Computed values

CuHg(SeO3)2 (P21/c) by rev-vdW-DF2 → unit cell volume 593.2 Å³, number of atoms in the cell 40, volume per atom 14.83 Å³
ThSi (Pnma) by AM05 → unit cell volume 187.6 Å³, number of atoms in the cell 8
Fr2Si4O9 (P63/m) by HSEsol → unit cell volume 399.0 Å³, number of formula units Z 2, volume per atom 13.30 Å³
ordered Sn0.375Si0.125Ge0.5 (R3, rhombohedral) by MACE-MPA-0 (machine-learned potential) → unit cell volume (hexagonal axes) 604.6 Å³, number of atoms in the cell 24, volume per atom 25.19 Å³